Calculated properties

Crystal  Theory  Remark  Result
Fm-3m LaSb(100) on Fm-3m CaF2(111)  r2SCAN+rVV10  this method failed a lab check: work of separation  ideal work of separation (W_sep) 0.534 J m-2
F-43m CdTe(110) grown on Pa-3 SrN2O6(110)  r2SCAN+rVV10  -  ideal work of separation (W_sep) 0.30 J m-2; shortest nearest-neighbor distance across the interface 2.38 Å; interface dipole barrier -0.02 eV
Au(111) on rock salt-structured HfC(001)  r2SCAN+rVV10  -  separation work 1.91 J m-2; adhesion work (no more than twice the surface energy of the metal) 1.91 J m-2; angle of contact 55.9 deg; film–substrate separation 2.42 Å
I-42d CuGaSe2(110) grown on Pn-3m SiC2N4(100), coincidence cell 2  r2SCAN+rVV10  -  ideal work of separation (W_sep) 1.10 J m-2; shortest nearest-neighbor distance across the interface 1.85 Å; interface dipole barrier -1.83 eV
Pnna BiNbO4(010) grown on F-43m GaP(110)  r2SCAN+rVV10  -  ideal work of separation (W_sep) 0.485 J m-2; shortest nearest-neighbor distance across the interface 1.83 Å; interface dipole barrier -1.45 eV
F-43m HoNiSb(110) on I-42d CuInS2(110)  r2SCAN+rVV10  -  ideal work of separation (W_sep) 1.45 J m-2; shortest nearest-neighbor distance across the interface 2.29 Å; interface dipole barrier -1.16 eV
Ag(111) on C40-structured VSi2(11−21)  r2SCAN+rVV10  -  separation work 2.13 J m-2; adhesion work (no more than twice the surface energy of the metal) 2.13 J m-2; angle of contact 44 deg; film–substrate separation 2.13 Å
I4/mmm In(110) grown on R-3m Ti8C5(01-15)  r2SCAN+rVV10  -  ideal work of separation (W_sep) 2.60 J m-2; shortest nearest-neighbor distance across the interface 2.35 Å; contact potential across the interface 0.285 eV
P42/nmc ZrO2(100) grown on Ia-3 Tm2O3(110)  r2SCAN+rVV10  -  ideal work of separation (W_sep) 3.29 J m-2; shortest nearest-neighbor distance across the interface 2.08 Å; interface dipole barrier 0.885 eV
F-43m ZnTe(110) on Fm-3m PbSe(100), fit 4  r2SCAN+rVV10  -  ideal work of separation (W_sep) 0.266 J m-2; shortest nearest-neighbor distance across the interface 2.55 Å; interface dipole barrier 0.639 eV
F-43m GaP(110) grown on Pna21 MgGeN2(010)  r2SCAN+rVV10  -  ideal work of separation (W_sep) 1.54 J m-2; shortest nearest-neighbor distance across the interface 1.73 Å; interface dipole barrier 0.81 eV
P41212 Ti5Si4(100) grown on F-43m BAs(111)B, coincidence cell 3  r2SCAN+rVV10  this method failed a lab check: work of separation  ideal work of separation (W_sep) 2.85 J m-2
Fm-3m CrN(100) grown on P-4m2 InGaP2(100) [zincblende (110)]  r2SCAN+rVV10  -  ideal work of separation (W_sep) 0.91 J m-2; shortest nearest-neighbor distance across the interface 2.44 Å; interface dipole barrier -0.77 eV
P6/mmm YSi2(11-20) grown on P-31c Ti6O(10-10)  r2SCAN+rVV10  -  ideal work of separation (W_sep) 3.16 J m-2; shortest nearest-neighbor distance across the interface 2.47 Å; contact potential across the interface 0.67 eV
Sn(100) on Mo-ended CuAl2-structured Mo2B(001)  r2SCAN+rVV10  -  separation work 3.25 J m-2; adhesion work (no more than twice the surface energy of the metal) 1.19 J m-2; angle of contact 0 deg; film–substrate separation 2.25 Å
I4/mcm Zr2Si(101) on P63mc GaN(10-10)  r2SCAN+rVV10  this method failed a lab check: work of separation  ideal work of separation (W_sep) 2.68 J m-2
Fm-3m CaO(100) grown on P42/mnm SnO2(100)  r2SCAN+rVV10  -  ideal work of separation (W_sep) 0.525 J m-2; shortest nearest-neighbor distance across the interface 2.61 Å; interface dipole barrier -1.54 eV
P212121 Ag2SiO3(011) grown on P3121 Te(10-10)  r2SCAN+rVV10  -  ideal work of separation (W_sep) 0.99 J m-2; shortest nearest-neighbor distance across the interface 2.61 Å; interface dipole barrier -0.13 eV
P-3m1 CaMg2As2(0001) on C2/c LuNbO4(010)  r2SCAN+rVV10  -  ideal work of separation (W_sep) 0.66 J m-2; shortest nearest-neighbor distance across the interface 2.10 Å; interface dipole barrier -0.29 eV
Cmc21 Zn2PN3(100) on Cmc21 Mg2PN3(100)  r2SCAN+rVV10  -  ideal work of separation (W_sep) 3.29 J m-2; shortest nearest-neighbor distance across the interface 2.02 Å; interface dipole barrier 1.91 eV
Fd-3m LaRu2(111) grown on P-62m Pd2Si(11-21)  r2SCAN+rVV10  -  ideal work of separation (W_sep) 2.77 J m-2; shortest nearest-neighbor distance across the interface 2.38 Å; contact potential across the interface -2.22 eV
P41212 SiO2(001) grown on Fm-3m NaI(100)  r2SCAN+rVV10  -  ideal work of separation (W_sep) 0.05 J m-2; shortest nearest-neighbor distance across the interface 2.14 Å; interface dipole barrier 0.58 eV
Cd(0001) on MgB2(10−11) (aluminium diboride structure)  r2SCAN+rVV10  -  separation work 1.18 J m-2; adhesion work (no more than twice the surface energy of the metal) 0.92 J m-2; angle of contact 0 deg; film–substrate separation 2.52 Å
Fm-3m LiCl(100) grown on Aea2 Si2CN4(100)  r2SCAN+rVV10  -  ideal work of separation (W_sep) 0.430 J m-2; shortest nearest-neighbor distance across the interface 1.94 Å; interface dipole barrier -1.14 eV
Pnma Ni2Si(100) grown on Pbca ZnAs(100)  r2SCAN+rVV10  this method failed a lab check: work of separation  ideal work of separation (W_sep) 2.36 J m-2
Pm-3m PdCu3(110) grown on Fm-3m Na2Te(110), coincidence cell 2  r2SCAN+rVV10  this method failed a lab check: work of separation  ideal work of separation (W_sep) 1.20 J m-2
Pmn21 Cu2MgSiS4(010) on I4/mcm BaTe2(100)  r2SCAN+rVV10  -  ideal work of separation (W_sep) 0.46 J m-2; shortest nearest-neighbor distance across the interface 2.54 Å; interface dipole barrier 0.13 eV
Im-3m V(100) on P63/mmc ScTe(10-11)  r2SCAN+rVV10  -  ideal work of separation (W_sep) 2.68 J m-2; shortest nearest-neighbor distance across the interface 2.66 Å; contact potential across the interface 0.483 eV
P63/mcm Y5Ge3(0001) on I4/mmm Pa(110)  r2SCAN+rVV10  -  ideal work of separation (W_sep) 2.38 J m-2; shortest nearest-neighbor distance across the interface 3.02 Å; contact potential across the interface 0.01 eV
Fm-3m RbBr(100) grown on Ibam Ba2ZnAs2(010)  r2SCAN+rVV10  -  ideal work of separation (W_sep) 0.520 J m-2; shortest nearest-neighbor distance across the interface 3.33 Å; interface dipole barrier -0.503 eV
R-3m Bi2Se3(0001) grown on P4mm BaTiO3(110)  r2SCAN+rVV10  -  ideal work of separation (W_sep) 0.30 J m-2; shortest nearest-neighbor distance across the interface 2.73 Å; interface dipole barrier 0.04 eV
Pm-3m LaZn(100) grown on Cmcm Ta3N5(110)  r2SCAN+rVV10  this method failed a lab check: work of separation  ideal work of separation (W_sep) 2.28 J m-2